{"compound": "trigonal Li2BaMgAsPO8", "space_group": "P3, #143", "method": "PBEsol+D3", "cell volume [Å³]": 159.9, "number of formula units Z": 1}
{"compound": "NbZr3O8", "space_group": "P-4m2", "method": "PBEsol", "cell volume (Z = 1) [Å³]": 130.7}
{"compound": "monoclinic Sc5C2", "space_group": "P2_1/m, #11", "method": "r2SCAN", "cell volume (14 atoms) [Å³]": 262.4}
{"compound": "hexagonal Ne (neon)", "space_group": "P6_3/mmc, #194", "method": "HSE06+D3", "remark": "doubtful: two programs disagree under rVV10", "cell volume (2 atoms) [Å³]": 35.69}